Calculated properties

1. ScAgS2 (P-3m1), S-site Cl, at the allowed chemical potentials that minimize its formation energy: r2SCAN with HSE06 band edges (remark: further charges may be stable) formation energy in the +1 charge state with the Fermi level at the valence band maximum -0.26 eV, formation energy in the 0 charge state with the Fermi level at the valence band maximum 1.67 eV